Simulation summary

| compound | space group | system | method | result |
|---|---|---|---|---|
| monoclinic Cu₈Au₂Ge | C2/m, #12 | - | DFT (r2SCAN) | energy above hull (E_hull) 75 meV per atom; atomisation energy per atom 3.76 eV/atom; DOS at E_F 0.31 per eV per atom; γ_bare 8.0 mJ/(mol K²); density 10.8 g/cm^3; DFT+SOC formation energy 0.038 eV/atom |
| cubic La₃RuSb | Pm3̄m, #221 | - | PBEsol+DMFT | Sommerfeld parameter γ 10.585 mJ/(mol K²) |
| tetragonal ScHf₃Pt₁₂ | P4/mmm, #123 | - | DFT (r2SCAN) | energy above hull (E_hull) 0.0 meV per atom; atomisation energy per atom 6.86 eV/atom; DOS at E_F 0.27 per eV per atom; γ_bare 10.2 mJ/(mol K²); density 18.96 g/cm^3; DFT+SOC formation energy -1.126 eV/atom |
| monoclinic IrBr₃Cl | Cc, #9 | - | r2SCAN+rVV10 | energy above hull (E_hull) 50 meV per atom; atomisation energy per atom 3.03 eV/atom; DOS at E_F 0.37 per eV per atom; γ_bare 4.30 mJ/(mol K²); density 5.96 g/cm^3; DFT+SOC formation energy -0.376 eV/atom |
| trigonal BaGaAs | P3m1, #156 | - | PET-OMAD-S (machine-learned potential) | lowest zone-center optical phonon frequency (negative if imaginary) 103.4 cm⁻¹; orientation-averaged linear thermal expansion coefficient α_L(300 K) 15.71 ppm/K; macroscopic Grüneisen parameter at 300 K 1.357; isobaric heat capacity at 300 K 74.25 J/(mol K); 298.15 K entropy 130.95 J/(mol K) |
| tetragonal W₂IrPt | P4/mmm, #123 | - | DFT (r2SCAN) | lowest zone-center optical phonon frequency (negative if imaginary) 89.05 cm⁻¹; orientation-averaged linear thermal expansion coefficient α_L(300 K) 6.327 ppm/K; α_⊥c(300 K) 6.481 ppm/K; c-axis coefficient of thermal expansion (CTE) at 300 K 6.020 ppm/K; macroscopic Grüneisen parameter at 300 K 2.434; isobaric heat capacity at 300 K 98.52 J/(mol K) |
| IrPdGe2 | Pmn21 | - | PBEsol+DMFT | Sommerfeld parameter γ 1.792 mJ/(mol K²) |
| gallosilicate sodalite Na₄Ga₃Si₃O₁₂Cl | - | - | DFT (r2SCAN) | phonon entropy at 50 K 37 J/(mol K); phonon entropy at 100 K 126 J/(mol K); phonon entropy at 200 K 308 J/(mol K); phonon entropy at 298 K 455 J/(mol K); phonon entropy at 600 K 782 J/(mol K); phonon entropy at 1000 K 1056 J/(mol K) |
| V2Rh3Ir3 | Amm2 | - | DFT (r2SCAN) | energy above hull (E_hull) 0.0 meV per atom; atomisation energy per atom 6.38 eV/atom; DOS at E_F 0.45 per eV per atom; γ_bare 8.48 mJ/(mol K²); density 15.07 g/cm^3; DFT+SOC formation energy -0.500 eV/atom |
| alpha-NbPd₃ | - | biaxial ε_∥ = +3%, (110) plane | PBEsol+DMFT | Sommerfeld parameter γ 5.592 mJ/(mol K²) |
| tetragonal Mg₂VO₄ | I4₁/amd, #141 | - | r2SCAN+U | constant-volume heat capacity (Cv, 50 K) 7.0 J/(mol K); constant-volume heat capacity (Cv, 100 K) 35.7 J/(mol K); constant-volume heat capacity (Cv, 200 K) 95.2 J/(mol K); constant-volume heat capacity (Cv, 298 K) 127.4 J/(mol K); constant-volume heat capacity (Cv, 600 K) 160.3 J/(mol K); constant-volume heat capacity (Cv, 1000 K) 169.4 J/(mol K) |
| trigonal CaPtGeO₆ | P3̄1c, #163 | - | DFT (r2SCAN) | constant-volume heat capacity (Cv, 50 K) 21.6 J/(mol K); constant-volume heat capacity (Cv, 100 K) 63.9 J/(mol K); constant-volume heat capacity (Cv, 200 K) 129.6 J/(mol K); constant-volume heat capacity (Cv, 298 K) 167.4 J/(mol K); constant-volume heat capacity (Cv, 600 K) 207.0 J/(mol K); constant-volume heat capacity (Cv, 1000 K) 217.8 J/(mol K) |
| rhombohedral ScRh₄In₃ | R3̄m, #166 | +6.75% shear deformation between [11̄00] and [0001] | PBEsol+DMFT | Sommerfeld parameter γ 11.736 mJ/(mol K²) |
| Ni3In2Bi | P-6m2 | - | PBEsol+DMFT | Sommerfeld parameter γ 6.336 mJ/(mol K²) |
| orthorhombic CaFeSi₂ | Cmcm, #63 | - | PBEsol+DMFT | Sommerfeld parameter γ 15.676 mJ/(mol K²) |
| monoclinic Ta₂Ni₂Zn₃ | C2/m, #12 | - | PBEsol+DMFT | Sommerfeld parameter γ 10.262 mJ/(mol K²) |